Calculated properties

Sn (Pm-3m) | PET-MAD-S 1.6 (machine-learned potential) | unit-cell volume 28.63 Å³ | number of atoms in the cell 1
orthorhombic Cs2HfSSe2 (Cmcm) | r²SCAN+rVV10 | unit-cell volume 853.9 Å³ | number of formula units Z 4 | volume per atom 35.58 Å³
tetragonal potassium lanthanum fluoride (KLaF4) (P4/mmm) | TM | unit-cell volume (Z = 1) 101.3 Å³
Ba2InPuO6 (P-1) | r2SCAN meta-GGA | unit-cell volume 155.6 Å³ | number of atoms in the cell 10
orthorhombic ordered Ge0.5Si0.5O2 (Fdd2) | r2SCAN meta-GGA | unit-cell volume (48 atoms) 720.2 Å³
monoclinic O2Sc5 (C2/m) | DFT (PBEsol) | unit-cell volume 230.4 Å³ | number of formula units Z 2
pyrite-type lead dioxide (Pa-3) | mBEEF | unit-cell volume (12 atoms) 156.1 Å³
B1 strontium sulfide | DFT (PBE) | unit-cell volume 221.6 Å³ | number of formula units Z 4
monoclinic CuNb2Se12Tl3 (P21/c) | rev-vdW-DF2 | unit-cell volume (Z = 4) 1910 Å³
trigonal Eu2O2Se (P-3m1) | HSE06 hybrid DFT | unit-cell volume (5 atoms) 91.21 Å³ | volume per atom 18.24 Å³
MgLaAg2Ga2 (P-3m1) | r2SCAN meta-GGA | unit-cell volume (6 atoms) 126.6 Å³ | volume per atom 21.10 Å³
Al3In5 (Amm2) | HSE06 hybrid DFT | unit-cell volume 371.9 Å³ | number of formula units Z 2